Computed values

Task: estimate the r2SCAN+rVV10 result for monoclinic SeSBr2 (Cc).
Answer: unit-cell volume (16 atoms) 469.3 Å³ and volume per atom 29.33 Å³

Task: estimate the PET-OMat-S (machine-learned potential) result for monoclinic Ga2Ag3Sr (C2/m).
Answer: unit cell volume (24 atoms) 528.5 Å³

Task: estimate the MACE-MPA-0 (machine-learned potential) result for WCo2Pt (Cmcm).
Answer: unit cell volume (Z = 4) 208.1 Å³

Task: estimate the PET-MAD-S 1.6 (machine-learned potential) result for Cu2In3 (C2/m).
Answer: unit cell volume 191.7 Å³ and number of atoms in the cell 10

Q: What does SevenNet-0 (machine-learned potential) give for rhombohedral NbTi3HfN5 (R3m)?
A: The volume of the unit cell (hexagonal axes) is 309.8 Å³, the number of formula units Z is 3 and the volume per atom is 10.33 Å³.

Q: What does r2SCAN meta-GGA give for TbFeC (P42/mmc)?
A: The unit cell volume (Z = 2) is 96.30 Å³.

Task: estimate the r2SCAN meta-GGA result for CsRbAu2O2 (Fmm2).
Answer: volume of the conventional unit cell 1230 Å³ and number of formula units Z 8

Q: What does r2SCAN meta-GGA give for LaPdSbO6 (P312)?
A: The conventional cell volume (9 atoms) is 124.2 Å³ and the volume per atom is 13.80 Å³.

Task: estimate the PET-OMat-S (machine-learned potential) result for monoclinic CdS (C2).
Answer: cell volume (12 atoms) 278.3 Å³

Task: estimate the r2SCAN meta-GGA result for L21 GaHfNi2.
Answer: unit cell volume (Z = 4) 218.6 Å³

Q: What does HSE06 hybrid DFT give for orthorhombic NiW4MoTa6 (Imm2)?
A: The unit cell volume is 393.5 Å³ and the number of formula units Z is 2.

Q: What does PBE+U give for monoclinic NiBiCa3O6 (C2/c)?
A: The conventional cell volume is 647.2 Å³ and the number of atoms in the cell is 44.

Task: estimate the r2SCAN meta-GGA result for cubic NiCaNaH6 (F-43m).
Answer: unit cell volume (Z = 4) 334.1 Å³

Task: estimate the DFT (PBE) result for hexagonal Cd2Mn3Tm (P6/mmm).
Answer: volume of the conventional unit cell (18 atoms) 339.7 Å³

Q: What does r2SCAN+rVV10 give for orthorhombic HgPtC2N2 (Amm2)?
A: The unit cell volume is 258.5 Å³ and the number of atoms in the cell is 12.

Task: estimate the DFT-LDA result for monoclinic NdPrSb4 (C2/m).
Answer: unit-cell volume (Z = 4) 669.4 Å³

Task: estimate the MACE-MPA-0 (machine-learned potential) result for rhombohedral SnInAlSrO6 (R3).
Answer: unit cell volume (hexagonal axes) 379.0 Å³, number of atoms in the cell 30 and volume per atom 12.63 Å³

Q: What does r2SCAN+rVV10 give for BiGa2O5 (Pc)?
A: The unit cell volume is 726.4 Å³, the number of formula units Z is 8 and the volume per atom is 11.35 Å³.

Q: What does DFT (PBEsol) give for CsK3H4S2Se2 (P1)?
A: The unit cell volume is 309.1 Å³ and the number of formula units Z is 1.

Q: What does HISS give for orthorhombic Co2CrMgB4 (Pmmm)?
A: The unit cell volume (8 atoms) is 69.04 Å³ and the volume per atom is 8.630 Å³.

Q: What does r2SCAN meta-GGA give for triclinic ZnSrF6 (P-1)?
A: The cell volume V (Z = 1) is 104.6 Å³.

Task: estimate the DFT (PBEsol) result for tetragonal CuLaSb2 (P4/nmm).
Answer: cell volume (Z = 2) 192.1 Å³ and volume per atom 24.02 Å³

Q: What does MACE-MPA-0 (machine-learned potential) give for orthorhombic VZrHf2O8 (Pmm2)?
A: The volume of the conventional unit cell is 242.0 Å³ and the number of atoms in the cell is 12.

Task: estimate the PET-MAD-S 1.6 (machine-learned potential) result for trigonal CdHg2SeTe2 (P3m1).
Answer: unit cell volume (Z = 1) 200.1 Å³